Calculated properties

## Sc$_3$Se$_4$ (space group #12)
DFT-r2SCAN results
area-weighted mean surface energy from the Wulff construction: 0.47 J m-2
largest {hkl} Wulff area fraction: 60 %
Wulff shape flatness: 1.13
elongation of the equilibrium morphology: 1.05
Wulff crystal sphericity: 0.84
nanoparticle formation energy (size 5 nm): -1.869 eV/atom

## FeIr$_4$B$_2$ (space group #164)
DFT-r2SCAN results
area-weighted mean surface energy from the Wulff construction: 2.08 J m-2
largest {hkl} Wulff area fraction: 36 %
Wulff shape flatness: 1.01
elongation of the equilibrium morphology: 1
nanoparticle formation energy (size 5 nm): 0.039 eV/atom

## SrLaPd$_2$ (space group #59)
DFT-r2SCAN results
area-weighted mean surface energy from the Wulff construction: 0.62 J m-2
largest {hkl} Wulff area fraction: 41 %
Wulff shape flatness: 1.67
elongation of the equilibrium morphology: 1.03
Wulff crystal sphericity: 0.86
nanoparticle formation energy (size 5 nm): -0.599 eV/atom